Calculated properties

With r2SCAN meta-GGA, we obtain for rhombohedral Ga₃O₃N (R-3m, #166) an energy above hull of 49 meV/atom, a cohesive energy of 4.75 eV/atom and a density of 6.28 g/cm³.
Calculations on PrSCl (P21/c) with r2SCAN+rVV10 shifted to the HSE06 gap yield a refractive index at long wavelengths of 2.15, an electronic permittivity of 4.61, a refractive index at 589 nm of 2.23, a birefringence at long wavelengths of 0.141, a birefringence at 589 nm of 0.175 and a Abbe number of 18.
With r2SCAN with HSE06 band edges, we obtain for Al on C's site in 27R-SiC (R3m) (site 3a at 0 0 0.03, in the growth that favours it most) a formation energy with Fermi level at valence band top (charge +3) of 3.98 eV, a formation energy with Fermi level at valence band top (charge +2) of 4.96 eV, a formation energy with Fermi level at valence band top (charge +1) of 5.91 eV and a formation energy with Fermi level at valence band top (charge -1) of 9.63 eV.
With WC, we obtain for trigonal BaMnWO₆ (barium manganese tungsten oxide) (P312, #149) (uniaxially strained by +2% along [11-20], zero transverse strain) a net magnetic moment of 0.33 μB/atom.